Simulation summary

Calculations on tetragonal Sr4AlBi4 (space group P4_2/nmc) with r2SCAN+rVV10 yield a volume of the conventional unit cell of 655.9 Å³ and a number of atoms in the cell of 18.
Calculations on cubic Rb2Pt (space group Fm-3m) with DFT (PBEsol) (remark: doubtful: two programs disagree under PBEsol) yield a cell volume (12 atoms) of 465.5 Å³ and a volume per atom of 38.79 Å³.
Calculations on orthorhombic HgZn2Te3 (space group Imm2) with PET-OMAD-S+D3(BJ) (machine-learned potential) yield a unit cell volume of 346.7 Å³ and a number of atoms in the cell of 12.
With DFT (PBE), we obtain for orthorhombic In2B2N3As (space group Pmm2) a unit cell volume (Z = 1) of 112.1 Å³ and a volume per atom of 14.01 Å³.
With r2SCAN meta-GGA, we obtain for cubic YRh3C (space group Pm-3m) a volume of the conventional unit cell of 72.18 Å³ and a number of formula units Z of 1.
Calculations on cubic FeRu16Si15 (space group Fm-3m) with r2SCAN meta-GGA yield a cell volume V (Z = 4) of 1587 Å³ and a volume per atom of 12.40 Å³.
Calculations on monoclinic Hg3SeS2 (space group Cc) with HSE06 hybrid DFT yield a unit cell volume of 650.2 Å³, a number of atoms in the cell of 24 and a volume per atom of 27.09 Å³.
With HSE06 hybrid DFT, we obtain for triclinic Mg4Hg2TeS5 (space group P1) a volume of the unit cell of 302.8 Å³ and a number of atoms in the cell of 12.
With r2SCAN meta-GGA, we obtain for BaCrS3 (space group P212121) a unit cell volume (20 atoms) of 544.4 Å³.
With DFT (PBEsol), we obtain for Cu2ZrTe3 (space group C2/m) a volume of the conventional unit cell of 575.5 Å³ and a number of atoms in the cell of 24.
Calculations on monoclinic C5H10N2O5 (space group C2/c) with rVV10 yield a unit cell volume (88 atoms) of 759.7 Å³.
Calculations on InGa2Al3As4BiSb (space group Cm) with r2SCAN0 yield a unit cell volume of 616.6 Å³ and a number of formula units Z of 2.
With r2SCAN meta-GGA, we obtain for Zn3CdC4N8 (space group R-3m) a cell volume V (hexagonal axes) of 540.7 Å³, a number of formula units Z of 3 and a volume per atom of 11.26 Å³.
Calculations on orthorhombic CaPb2Te3 (space group Immm) with PET-OMAD-S (machine-learned potential) yield a cell volume (Z = 2) of 395.4 Å³.
Calculations on cubic K3TeF (space group Pm-3m) with PET-OMat-S (machine-learned potential) yield a volume of the conventional unit cell of 151.4 Å³ and a number of atoms in the cell of 5.
Calculations on tetragonal TbRh4B4 (space group P4_2/nmc) with r2SCAN meta-GGA yield a volume of the unit cell (18 atoms) of 209.2 Å³ and a volume per atom of 11.62 Å³.
Calculations on orthorhombic TaTiN2 (space group Pmma) with DFT (PBEsol) yield a volume of the conventional unit cell (Z = 2) of 81.21 Å³ and a volume per atom of 10.15 Å³.
Calculations on Ba2EuZn2 (space group Cmcm) with r2SCAN meta-GGA yield a cell volume V (20 atoms) of 750.2 Å³ and a volume per atom of 37.51 Å³.
Calculations on rhombohedral Pb5Se3Te2 (space group R3m) with MACE-MPA-0 (machine-learned potential) yield a unit cell volume (hexagonal axes, 30 atoms) of 1255 Å³.
Calculations on orthorhombic Hf2GeSiO8 (space group Imm2) with DFT (PBEsol) yield a volume of the conventional unit cell (24 atoms) of 254.2 Å³.
With GFN1-xTB (tight binding), we obtain for tetragonal SnGe7 (space group I-42m) a volume of the unit cell of 401.8 Å³ and a number of formula units Z of 2.
With HSE06 hybrid DFT, we obtain for monoclinic Ca3Sn2PbSe6 (space group C2/m) a unit cell volume (Z = 2) of 652.9 Å³.
Calculations on trigonal ZnCdSe2 (space group P3m1) with Stillinger-Weber (force field) yield a volume of the unit cell of 200.6 Å³ and a number of formula units Z of 2.
With r2SCAN+SOC, we obtain for cubic TiIrZn2 (space group F-43m) a unit cell volume of 228.2 Å³ and a number of formula units Z of 4.